| Compound | Symmetry | Functional | Energy above hull (E_hull) [meV atom⁻¹] | Cohesive energy of the solid [eV/atom] | N(E_F) [per eV per atom] | Sommerfeld constant without mass enhancement [mJ/(mol K²)] | Mass density [g/cm3] | ΔH_f (incl. SOC) [eV/atom] |
|---|---|---|---|---|---|---|---|---|
| Sb2 Y1 | Pnma, orthorhombic | r²SCAN+rVV10 | 59 | 4.19 | 0.55 | 3.87 | 6.74 | -0.880 |